{"formula": "RbCd2Zn2Sb3", "sg": "P63/mmc, no. 194", "xc": "r2SCAN+rVV10", "rigidity modulus [GPa]": 16, "Young's modulus [GPa]": 42}
{"formula": "α-RbN3", "sg": "I4/mcm, no. 140", "xc": "HSE06", "calculated band-gap energy [eV]": 5.60}
{"formula": "CrB-type VB", "xc": "PBEsol", "intrinsic resistivity at 300 K [uOhm cm]": 9.1, "measured": "resistivity 35 μΩ cm (CrB type)"}
{"formula": "KAgAu2Zn2", "sg": "Cmmm, no. 65", "xc": "r2SCAN", "calculated density [g/cm^3]": 9.02, "formation energy ΔEcp relative to the most competing phases [meV/atom]": 11, "energy of cohesion [eV per atom]": 2.46, "total density of states (TDOS) at EF [per eV per atom]": 0.32}
{"formula": "SrPbCl4", "sg": "R-3m, no. 166", "case": "(11-20) slab, 10.0 Å slab", "xc": "PBE", "surface energy σ [J/m2]": 0.16}
{"formula": "ordered GaAs0.75P0.25", "sg": "P-43m, no. 215", "xc": "PBEsol", "bulk modulus B0 [GPa]": 73}
{"formula": "CsAgF2", "sg": "P4/nmm, no. 129", "xc": "r2SCAN+rVV10", "mean atomic volume [Å³/atom]": 20.6}
{"formula": "Li4Y3Mg3Si4", "sg": "Immm", "xc": "PBE", "mean atomic volume [Å³/atom]": 19.9}